Calculated properties

RuSi2 (space group Fm-3m) was studied in GGA-PBE, where its unit cell volume equals 182.9 Å³, its number of atoms in the cell equals 12 and its volume per atom equals 15.25 Å³. Mg2Sn3O8 (space group No. 12) was studied in rigid-ion Morse (force field), where its unit cell volume (26 atoms) equals 324.6 Å³. Within HSE06+D3(BJ), black phosphorus is found to have a unit cell volume of 140.1 Å³, a number of atoms in the cell of 8 and a volume per atom of 17.51 Å³. Within r²SCAN+rVV10, NaUBr6 (space group No. 15) is found to have a unit cell volume (32 atoms) of 1077 Å³. PrCoC2 (space group Cc) was studied in r²SCAN, where its unit cell volume equals 210.7 Å³ and its number of formula units Z equals 4. Within PET-OMAD-S (machine-learned potential), strontium peroxide (space group No. 139) is found to have a unit cell volume (6 atoms) of 81.88 Å³. Within PET-OMat-S (machine-learned potential), titanium trialuminide (space group No. 25) is found to have a unit cell volume of 65.06 Å³, a number of formula units Z of 1 and a volume per atom of 16.27 Å³. Within GGA-PBEsol, Ta10Nb2Ru3 (space group No. 8) is found to have a unit cell volume (30 atoms) of 498.4 Å³. Within r²SCAN+D3(BJ)-ATM, KNbO3 (space group Amm2) is found to have a unit cell volume of 129.1 Å³, a number of atoms in the cell of 10 and a volume per atom of 12.91 Å³. Within rev-vdW-DF2, WTiSiGe3 (space group C2) is found to have a unit cell volume (12 atoms) of 183.4 Å³ and a volume per atom of 15.28 Å³. Mo5TiN6 (space group No. 164) was studied in SevenNet-l3i5 (machine-learned potential), where its unit cell volume equals 122.5 Å³ and its number of formula units Z equals 1. In2Ga2AlAs2Sb3 (space group No. 8) was studied in r²SCAN+rVV10, where its unit cell volume equals 565.0 Å³ and its number of formula units Z equals 2.